* columbite-type SnO2, +2.4% axial strain in the [001] direction: TASK median energy of the optical transitions 11.14 eV